[r²SCAN] Y2MgCu2 (Cmmm): D(E_F) = 0.72 per eV per atom